Simulation summary

[r2SCAN+U+rVV10] CsPbVBr6 in C2: effective mass of electrons = 17.00 m₀